According to r2SCAN+rVV10, Zn2AlSbSe2 (space group No. 156) has a mass of the electrons' large polaron of 0.135 mₑ, a mass of the holes' large polaron of 0.556 mₑ, a Fröhlich coupling α of the electrons of 0.28, a binding of the electrons' large polaron of 8.2 meV, a Fröhlich coupling α of the holes of 0.55 and a binding of the holes' large polaron of 16.4 meV.

According to r2SCAN, with polar phonons by Feynman's polaron, LiBeP (space group No. 129) has a mass of the electrons' large polaron of 0.369 mₑ and a mass of the holes' large polaron of 0.439 mₑ.

According to r2SCAN, with polar phonons by Feynman's polaron, ilmenite NaBiO3 (space group R-3) has a mass of the electrons' large polaron of 0.514 mₑ.

At the r2SCAN, with polar phonons by Feynman's polaron level, Al2Se3 (space group Cc) shows a mass of the electrons' large polaron of 0.274 mₑ.

According to r2SCAN, with polar phonons by Feynman's polaron, perovskite sodium antimonate has a mass of the electrons' large polaron of 0.673 mₑ.

According to r2SCAN+rVV10, KYSe2 (space group R-3m) has a mass of the electrons' large polaron of 0.794 mₑ, a Fröhlich coupling α of the electrons of 1.84, a binding of the electrons' large polaron of 52.7 meV, a Fröhlich coupling α of the holes of 1.96, a binding of the holes' large polaron of 56.0 meV and a mean energy of the longitudinal polar phonons of 28 meV.

At the r2SCAN+rVV10, with polar phonons by Feynman's polaron level, Rb2PdSe2 (space group No. 71) shows a mass of the electrons' large polaron of 0.887 mₑ.

At the r2SCAN+rVV10, with polar phonons by Feynman's polaron level, CsCl-type thallium chloride shows a mass of the electrons' large polaron of 0.358 mₑ and a mass of the holes' large polaron of 0.741 mₑ.

At the r2SCAN, with polar phonons by Feynman's polaron level, Na2PdC2 (space group No. 164) shows a mass of the electrons' large polaron of 0.271 mₑ.

According to r2SCAN+rVV10, FrGeCl3 (space group No. 160) has a mass of the electrons' large polaron of 1.207 mₑ, a mass of the holes' large polaron of 0.388 mₑ, a Fröhlich coupling α of the electrons of 3.14, a binding of the electrons' large polaron of 78.3 meV, a Fröhlich coupling α of the holes of 2.04 and a binding of the holes' large polaron of 49.9 meV.

At the r2SCAN, with polar phonons by Feynman's polaron level, MgZrN2 (space group No. 141) shows a mass of the electrons' large polaron of 0.334 mₑ.